RhPdCuAl (F-43m, #216), +2% (111) biaxial strain by r²SCAN → minimum optical phonon frequency ω_min at the Γ point (imaginary modes negative) 163.7 cm^-1
double perovskite Sr2LuIrO6, calculated at 300 K by r²SCAN → phononic part of the thermal conductivity for heat flow along the crystallographic a axis 3.7 W/mK, lattice thermal conductivity κ_l in the b direction 3.9 W/mK, lattice thermal conductivity κ_l in the c direction 3.8 W/mK
ZrGeO4 (Cmmm, #65), -3% (001) biaxial strain by GAM → minimum optical phonon frequency ω_min at the Γ point (imaginary modes negative) 117.2 cm^-1, average electronic part of the relative permittivity 4.828, direction-averaged n(0) 2.197
Ba2PBr (R-3m, #166) by HSE06 → calculated energy gap 2.00 eV
ScPt2ZnGa2 (P-3m1, #164) by r²SCAN → interband imaginary permittivity ε″ at 0.5 eV 75, interband imaginary permittivity ε″ at 0.75 eV 42, interband imaginary permittivity ε″ at 1 eV 24, interband imaginary permittivity ε″ at 1.25 eV 15, interband imaginary permittivity ε″ at 1.5 eV 14, interband imaginary permittivity ε″ at 2 eV 13
Na4Se3S (P3m1) by HSE06 → excess enthalpy over a mechanical mixture of P63/mmc NaSe and P63/mmc NaS 7.416 meV atom⁻¹
KCdMnBr5 (C2/c) by r2SCAN+U+rVV10 → m_e* 0.50 m_0
ScTe2 (C2/m, #12) by r2SCAN+rVV10 → Fermi-level density of states 0.15 per eV per atom
GePb2Te3 (P-3m1, #164), under an applied pressure of 4 GPa by CAM-B3LYP → minimum optical phonon frequency ω_min at the Γ point (imaginary modes negative) -85.91 cm^-1
La2Zn2Sn (Cmmm, #65) by r²SCAN → orbital-resolved DOS at E_F for La 5d (eV⁻¹ per La atom) 1.20, orbital-resolved DOS at E_F for La 4f (eV⁻¹ per La atom) 0.11, orbital-resolved DOS at E_F for Zn 3d (eV⁻¹ per Zn atom) 0.012, orbital-resolved DOS at E_F for Sn 5s (eV⁻¹ per Sn atom) 0.023, orbital-resolved DOS at E_F for Sn 5p (eV⁻¹ per Sn atom) 0.21
K3At2Cl (P-3m1, #164) by HSE06 → calculated smallest direct band-gap energy E_g,dir 3.98 eV, calculated band-gap energy (incl. SOC) 3.05 eV, calculated minimum vertical band gap in the presence of SOC 3.05 eV
P6/mmm YCo5 (10-10) on R-3 CaMgC2O6 (10-14) by r2SCAN+rVV10 → minimum interfacial distance 2.33 Å, potential step due to the interface dipole 0.65 eV